formula; space group; method; remark; magnetic moment per formula unit [μB]
Ac3 Li2 Rh7; Cm, no. 8; r²SCAN; the magnetic order is undecided; 1.08